Simulation summary

[r²SCAN+rVV10] PbCl6 in P4/mmm: net magnetic moment = 0.00 μB per formula unit
[r2SCAN] Al5Cu2Mn4CrSi6 in P4mm: magnetic moment = 0.29 μB per formula unit
[r2SCAN] ScRu3Au in P-3m1 (remark: the magnetic order is undecided): net moment per formula unit = 0.00 μB
[r²SCAN+rVV10] HgY7S5 in Cmcm: net moment m per formula unit = 0.00 μ_B
[BEEF-vdW] Mo2PtReS8 in P-6m2: total spin moment = 0.47 μB per formula unit
[r²SCAN+rVV10] Bi2Eu2KCs in P4mm: total magnetization = 14.00 μB per formula unit
[r2SCAN] AlNi3O6 in P21/m: total magnetization = 0.00 μB per formula unit
[r²SCAN+rVV10] Ga3Co11La6 in I-42m: total magnetization = 16.24 μB per formula unit
[r2SCAN] LaSbSiO6 in P312: magnetic moment = 0.00 μB/formula unit
[r2SCAN] CdCu2SiSe4 in I-42m: magnetic moment = 0.00 μB per formula unit
[LDA] CrVTiN3 in P3m1 (remark: another spin order may be lower): magnetic moment = 1.71 μB/formula unit
[r²SCAN+rVV10] CsAg2F5 in I41md: magnetic moment = 0.00 μB/formula unit
[r2SCAN] HfSm2N3 in P21/m (remark: 4f moments left out): net moment = 0.00 μB/formula unit
[r²SCAN+rVV10] C6H10CuN2O6S in P-1: net magnetic moment = 0.00 μB/formula unit
[r2SCAN] Li3ScO2N6 in C2/m: total spin moment per formula unit = 0.00 μB
[r²SCAN+rVV10] BiSb3O6 in P4332: total spin moment = 0.00 μB/formula unit
[r2SCAN] Ba3W2O9 in R-3c: total magnetic moment = 0.00 μB/formula unit
[r²SCAN+rVV10] GdS2H in R-3m: magnetic moment = 0.00 μB/formula unit
[r²SCAN+rVV10] In4BaSe7 in Pmn21: magnetic moment = 0.00 μB per formula unit
[r2SCAN] dimanganese phosphide in Fm-3m: total spin moment = 0.00 μB/formula unit
[r2SCAN] IrVAg3O5 in P1: magnetic moment = 0.39 μB per formula unit
[r²SCAN+rVV10] Mn3MoNbP5 in Pnma: total spin moment per formula unit = 0.00 μB
[r2SCAN] V6RuRh5 in P2/m: net moment = 0.00 μB/formula unit
[HSE06] CdAg2SiS4 in I-42m: net magnetic moment = 0.00 μB/formula unit
[PBEsol+SOC] Sn2InFe3 in P6/mmm (remark: not the ground state): net moment per formula unit = 5.09 μB
[r2SCAN] Al5FeMn4 in P4/mmm (remark: other calculations of this phase find no net moment): total spin moment = 10.38 μB/formula unit
[r2SCAN] Mn4PSb3 in Pm (remark: doubtful: it relaxed to a cell whose proportions differ from the given one's by over 8%; another spin order may be lower): net magnetic moment = 14.75 μB per formula unit
[r2SCAN] KBiO5S in P-1: total magnetic moment = 0.00 μB/formula unit
[r2SCAN] Ti5B4C3 in R-3m: total spin moment = 0.00 μB/formula unit
[r2SCAN] Sr2Ir3Ga9 in C2/c: total magnetic moment = 0.00 μB per formula unit
[r2SCAN] ZrNb2O5 in P-1: total spin moment per formula unit = 0.00 μB
[r²SCAN+U] Al2Ni8O11 in P-3m1: net moment = 0.00 μB/formula unit